Simulation summary

At the r²SCAN + SOC level, mobile electrons in Li₃Ag₂Ge₃ (Pn3̄m) (remark: The undoped crystal's own electrons and holes change the coefficient by 10 μV/K or more up to 10²¹ per cm³ at 300 K, up to 10²¹ at 600 K and up to 10²¹ at 900 K, and the second set's often at heavier doping and lower temperature too. Those values hang on the overlap, and on giving electrons and holes the same relaxation time. r2SCAN can close a real gap. HSE06 gives these bands no gap) shows a maximum PF/τ at room temperature of 19 ×10¹⁰ W/(m K² s), a maximum PF/τ at 600 K of 38 ×10¹⁰ W/(m K² s) and a maximum PF/τ at 900 K of 45 ×10¹⁰ W/(m K² s).

According to HSE06 with r²SCAN's spin-orbit shift, a vertical Mg(OH)₂/PtSeTe heterostructure of monolayers has a calculated band gap Eg of PtSeTe of 1.13 eV and a calculated band gap Eg of Mg(OH)₂ of 4.69 eV.

At the r2SCAN level, Ta₆CoAl₂ (P6̄2m) shows a L* value of 78, an a* of -1, a b* (CIELAB color) of 1 and a C* of 2.

According to r²SCAN+rVV10, Cs₃Ac₃ThSe₈ (R3̄m) (T = 600 K) has a force from third-order IFCs as % of that from second-order IFCs at classical thermal displacements of 30, a Γ_4ph as a percentage of Γ_total for heat-carrying phonons of 14 and an off-diagonal contribution to lattice thermal conductivity in percent of 22.

At the HISS level, the (100) surface of MgZn3O4 (I4/mmm) (10.6 Å film) shows a surface electron affinity of 2.5 eV.

According to HSE06+BSE, Sr3V2O8 (R-3m) (+0.75% uniaxial strain along [1-100]) has a lowest direct exciton binding energy of 1.936 eV, a lowest bright exciton energy of 3.908 eV and a real part of the complex refractive index at 589 nm with excitonic effects of 2.023.

At the r2SCAN level, a random substitutional alloy of Y₅Ge₀.₇₅Ga₂.₂₅ (P6₃/mcm) shows a V/N of 26 Å^3/atom.

At the r2SCAN level, BiSi₂O₄ (C2) shows a formation energy of -2.5 eV/atom.

At the r²SCAN+rVV10 level, Sr₄Bi₂N (I4/mmm) shows a density of electronic states at εF of 0.49 per eV per atom.

At the r²SCAN+rVV10 shifted to the HSE06 gap level, Fr₂YbBr₄ (I4/mmm) shows a calculated offset of the absorption onset above the band gap of 0.77 eV, an absorption threshold for vertical transitions at α = 10 μm⁻¹ of 4.13 eV, an optical absorption coefficient for vertical transitions at a wavelength of 589 nm of 0.00 per μm and an ideal solar cell efficiency η (thickness L = 0.5 μm, direct absorption) of 5.6 %.

According to r²SCAN+U+rVV10, NaW₆CCl₁₈ (P1) has an absolute difference between majority- and minority-spin VBM energies of 0.17 eV and an opposite-spin conduction band edge above the CBM of 0.00 eV.

According to r2SCAN, a V_Se[0] center (site 2 of 3) in a sheet of ZrSnSe₄ (simulation box of 36 atoms) has a thickness between the outermost atoms of 4.415 Å, a mean outward relaxation of the nearest neighbours around the defect of -0.173 Å and a largest displacement of a host atom of 0.469 Å.

According to r²SCAN+U+rVV10, TiV₂O₆ (Cm) has a magnetic moment of 0.0 μB/atom.

According to r²SCAN+rVV10, La₂GaTe (Cmcm) has a calculated Eg of 0.0 eV.

At the r2SCAN level, Ni₆BAs₂ (P6̄2m) shows a bulk modulus B of 201 GPa.

At the r²SCAN+rVV10 level, Sr₂ZnAs₂ (Ibam) shows a first-order pressure coefficient of the electronic gap of -19.5 meV/GPa, a calculated volume deformation potential of the band gap aV of 0.99 eV, a calculated volume deformation potential of the minimum direct band gap of 1.01 eV and a bulk modulus of elasticity of 50.8 GPa.

At the HSE06 level, Nb₂PdSi₂ (Immm) shows a density of states N(E) averaged over approximately EF ± 0.2 eV of 0.229 states/eV per atom.

According to r2SCAN, CuHf₄N₃ (R3̄m) has a ρλ along the worst axis of 27.4 ×10⁻¹⁶ Ω m².

At the PBEsol level, Y₂CN₂O₂ (P3̄m1) shows an a of 3.686 Å, a lattice parameter c of 8.128 Å, a crystal density of 4.339 g/cm3 and an average nearest-neighbor distance of 1.793 Å.

According to r2SCAN, Sc₆SiP₂Se₃ (C2/m) has a L* value of 66, an a* of 1, a b* (CIELAB color) of 4 and a C* of 4.

According to r²SCAN+U, NiPdGaF6 (C2/c) (at 600 K) has a force from third-order IFCs as % of that from second-order IFCs at classical thermal displacements of 29, a Γ_4ph as a percentage of Γ_total for heat-carrying phonons of 22 and an off-diagonal contribution to lattice thermal conductivity in percent of 29.

At the HSE06 level, Nd₂GeO₅ (P2₁/c) (temperature: 300) shows a lattice thermal conductivity along the most conductive direction at room temperature from the Boltzmann transport equation with HSE06 of 1.96 W/(m K), a Tr(κL)/3 of the isotope-pure crystal at room temperature from the phonon Boltzmann equation with HSE06 of 1.75 W/(m K), a fractional four-phonon scattering rate Γ4/Γ_tot of heat-carrying phonons at room temperature from the HSE06 Boltzmann transport equation (BTE) of 12.8 %, a mean free path above which phonons carry half of the heat at room temperature (Boltzmann transport, HSE06) of 9.2 nm, a 300 K lattice thermal conductivity (LTC) along a from the Peierls–Boltzmann equation using HSE06 of 1.56 W/(m K) and a HSE06 phonon thermal conductivity in the b direction at room temperature from Boltzmann transport theory of 1.79 W/(m K).

According to r2SCAN, CaInNbO₅ (C2/c) has an electron DOS effective mass of 0.63 m0, a CB effective density of states at room temperature of 1.3e+19 cm⁻³, a CB1–CB2 separation of 0.28 eV, an effective mass of a hole (m*h) of 4.2 m0, a mh* (DOS) of 8.6 m0 and an effective density of states at the valence band edge at room temperature of 6.3e+20 cm⁻³.

According to r²SCAN+rVV10, a Ge_Al center in NiCu₂Al (I4/mmm) (Ge doping level: 11.1%) has a density of states N(E) averaged over approximately EF ± 0.4 eV of 0.411 states/eV per atom.